Computed values

Within LAK, Rh2O3 (space group R-3c) (on the r2SCAN structure) is found to have a calculated least direct gap of 1.46 eV. Experimentally, Rh2O3 (III, Pbca) has a band gap of 1.2 eV.